DFT results

| formula | symmetry | system | functional | remark | formation energy with Fermi level in mid gap [eV] |
|---|---|---|---|---|---|
| InTe (indium monotelluride) | R3m | O_Te, Wyckoff position 3a at (0, 0, 0.28), chemical potentials most favourable to the defect | r2SCAN+rVV10 with HSE06 band edges | - | 1.20 |
| zinc-blende Ge0.5Si0.5 | - | Ce atom occupying a Ge lattice site, at the allowed chemical potentials that minimize its formation energy | r2SCAN with HSE06 band edges | - | 4.33 |
| Bi₃AcS₆ | P2₁/m | Sn_Bi, site 2e, (x, y, z) = (0.06, 0.25, 0.16), μ limit with the lowest defect E_form | r2SCAN+rVV10 with HSE06 band edges | further charges may be stable | 0.51 |
| Hg2Cd2ZnSe5 | I-4m2 | Se vacancy, site 2c at 0 0.5 0.25, in the growth that favours it most | r2SCAN+rVV10 with HSE06 band edges | - | 0.75 |
| α-triphosphorus pentanitride | C2/c | V_N, Wyckoff site 8f, x = 0.13, y = 0.36, z = 0.19, chemical potentials fixed by the decomposition phases | r2SCAN with HSE06 band edges | further charges may be stable | 2.24 |
| In8As7P | F-43m | O on As's site, site 4a at 0 0 0, in the growth that favours it most | r2SCAN+rVV10 with HSE06 band edges | further charges may be stable | 1.41 |
| Rb2Zn2AsP | P-6m2 | C on P's site, in the growth that favours it most | r2SCAN+rVV10 with HSE06 band edges | further charges may be stable | 3.15 |
| AgCd2AlS4 | I-42m | Cd vacancy, in the growth that favours it most | r2SCAN with HSE06 band edges | - | 1.71 |
| Tb₂BaS₄ | Pnma | Tbᵢ, in the growth environment that most promotes this defect | r2SCAN+rVV10 with HSE06 band edges | further charges may be stable | 0.47 |
| double perovskite MgLa₂GeO₆ | - | V_O, in the growth environment that most promotes this defect | r2SCAN with HSE06 band edges | - | 1.58 |
| Al₂Cu₂TeS₃ | C2 | F_S, Wyckoff position 4c at (0.25, 0.28, 0.74), growth conditions giving the defect its lowest formation energy | r2SCAN with HSE06 band edges | - | 1.74 |
| molybdenite (molybdenum disulphide) | P6₃/mmc | Sn_Mo, in the growth environment that most promotes this defect | r2SCAN+rVV10 with HSE06 band edges | - | 3.56 |
| chalcopyrite CuAlSe2 | I-42d | Mg on Al's site, in the growth that favours it most | r2SCAN with HSE06 band edges | - | -0.07 |
| chalcostibite copper antimony disulfide | - | Cu_Sb, in the growth environment that most promotes this defect | r2SCAN+rVV10 with HSE06 band edges | further charges may be stable | 0.52 |
| Al₂Ca₃P₄ | C2/c | O_P, 8f site at (0.16, 0.09, 0.94), most favorable growth conditions for the defect | r2SCAN with HSE06 band edges | further charges may be stable | 1.04 |
| CsAsSe₂ | Pbca | V_Cs, in the growth environment that most promotes this defect | r2SCAN+rVV10 with HSE06 band edges | further charges may be stable | 0.39 |